We ran TASK on MoGaF6 (Fm-3m) and found that its theoretical energy gap is 2.25 eV. We ran RS-DDH on orthorhombic Cs₂HgClBr₃ (No. 71) and found that its theoretical direct band gap is 4.117 eV. We ran PBEsol on Rh2CdHg3 (Cmmm) and found that its atomic volume is 17.5 Å^3/atom. We ran r²SCAN on LiPr(CO3)2 (C2/c) (remark: 4f levels left out) and found that its distance to the convex hull is 0.0 meV/atom and its density is 4.02 g/cm³. When orthorhombic Sc₂S₃ (No. 70) is calculated with r²SCAN, the αa (300 K) is 10.0 ppm/°C, the b-axis CTE at 300 K is 12.3 ppm/°C and the coefficient of thermal expansion (CTE) in the c direction at 300 K is 10.0 ppm/°C. We ran HSE06 on orthorhombic ZnRhSnS₄ (No. 74) and found that its maximum absolute site-projected moment within Rh spheres is 0.46 μ_B. We ran r2SCAN+rVV10 on Cd2In6Sn2AsP9 (C2) (temperature: 300) and found that its κL along the highest-κ direction at 300 K (r2SCAN, BTE) is 22.42 W/(m K), its directionally averaged lattice thermal conductivity κl at 300 K for a monoisotopic composition (Peierls–Boltzmann equation, r2SCAN) is 21.54 W/(m K), its four-phonon contribution to the total scattering rate of heat-carrying phonons at 300 K (BTE, r2SCAN) is 19.0 %, its mean free path above which phonons carry half of the heat at 300 K (Boltzmann transport, r²SCAN) is 393.4 nm, its r2SCAN-BTE κl ∥ a at 300 K is 18.55 W/(m K) and its component of the lattice thermal conductivity tensor along b at 300 K (DFT-r2SCAN, BTE) is 21.99 W/(m K). We ran PET-OMat-S (machine-learned potential) on Li2SiSO6 (R3) and found that its C44 is 20.76 GPa and its Poisson's ratio (Hill) is 0.257. When KTlSnF6 (P-31c) is calculated with r²SCAN, the zz component of the Sn electric-field-gradient tensor in its principal axis system is 2.74 ×10²¹ V/m², the quadrupole asymmetry parameter for tin is 0.00, the zz component of the F electric-field-gradient tensor in its principal axis system is 10.9 ×10²¹ V/m² and the quadrupole asymmetry parameter for fluorine is 0.09. We ran r²SCAN on Hf4C3N (Pm-3m) and found that its unscreened free-electron (Drude) plasma energy is 5.03 eV, its onset of interband transitions is 0.36 eV, its solar absorptance of an opaque sample is 53 %, its light transmittance τv of a 10 nm layer is 45 % and its avg. Im ε_inter for λ from 800 to 2500 nm is 13. When Ti8V2Co (C2/m) is calculated with r²SCAN, the plasma frequency ωp is 2.28 eV, the √⟨v_F²⟩ is 2.01 ×10⁵ m/s, the resistivity–mean free path product (ρλ) is 21.0 ×10⁻¹⁶ Ω m², the minimum plasma energy ħω_p is 2.02 eV, the maximum Drude plasma frequency is 2.51 eV and the best-axis ρλ is 18.1 ×10⁻¹⁶ Ω m². We ran r2SCAN with HSE06 band edges on Ni on Zn's site in Zn3BeS4 (I-42m) (site 2a at 0 0 0) and found that its number of unpaired spins in charge state +1 is 3, its number of unpaired spins in charge state 0 is 2 and its number of unpaired spins in charge state -1 is 1. When ZrTaZn4 (F-43m) is calculated with r²SCAN, the zz component of the Zr electric-field-gradient tensor in its principal axis system is -2.36 ×10²¹ V/m², the quadrupole asymmetry parameter for zirconium is 0.00, the absolute value of the nuclear quadrupole coupling constant of zirconium is 10.0 MHz, the max. NQR freq. (Zr) is 3.01 MHz, the zz component of the Ta electric-field-gradient tensor in its principal axis system is -5.84 ×10²¹ V/m² and the quadrupole asymmetry parameter for tantalum is 0.00. When rhombohedral Y₃Rh₈Bi (No. 160) is calculated with r²SCAN, the unscreened free-electron (Drude) plasma energy is 3.09 eV, the lowest plasmon energy is 10.25 eV, the plasmonic figure of merit −ε′/ε″ at 633 nm is 0.39, the solar absorptance of an opaque sample is 34 %, the light transmittance τv of a 10 nm layer is 19 % and the width of the hyperbolic frequency range is 0.00 eV. When MoMnSb (F-43m) is calculated with r²SCAN, the imaginary part of the interband dielectric function at 3 eV is 17 and the imaginary part of the interband dielectric function at 5 eV is 11. When monoclinic La₂O(CN₂)₂ (No. 15) is calculated with r²SCAN, the effective electron mass at 16° to the ab-plane normal is 1.1 m₀, the effective mass of electrons at an angle of 16° to the crystallographic a axis is 1.6 m₀ and the conduction-band effective mass along b is 3.6 m₀. When tetragonal La₂Pd₄AlGe₃ (No. 115) is calculated with r²SCAN, the Fermi-level density of states is 0.57 per eV per atom. When cubic CoNiIrGa (No. 216) is calculated with r²SCAN, the elastic tensor component C11 is 225 GPa, the elastic tensor component C12 is 205 GPa and the elastic tensor component C44 is 131 GPa. We ran r2SCAN+U on monoclinic La₂NiGeO₆ (No. 14) and found that its atomic volume is 11.8 Å^3/atom. When tetragonal MgNiRh₁₄ (No. 123) is calculated with r²SCAN, the net spin moment is 0.18 μ_B/atom. When conduction-band electrons in orthorhombic Ca₃CrN₄ (No. 62) is calculated with HSE06+SOC, the thermoelectric power at 300 K and a carrier density of 1e+18 cm⁻³ is -572 μV/K, the thermoelectric power at 300 K and a carrier density of 1e+19 cm⁻³ is -374 μV/K, the thermoelectric power at 300 K and a carrier density of 1e+20 cm⁻³ is -185 μV/K and the thermoelectric power at 300 K and a carrier density of 1e+21 cm⁻³ is -58 μV/K. We ran r²SCAN on the (101̄1) surface of trigonal Pt₇AuO₁₅F (No. 144) and found that its specific surface energy is 1.34 J m-2. We ran r²SCAN on Ca2Mn2Ge2N (C2/m) and found that its maximum local spin magnetic moment μ_spin within a sphere is 2.97 μ_B. When hexagonal SrPdCu₄ (No. 187) (+1.5% isotropic strain within the (0001) plane) is calculated with PBEsol (remark: doubtful: the k-mesh, or the interpolation on it, may be too coarse), the DOS near EF (about ±0.2 eV) is 0.297 states/eV per atom.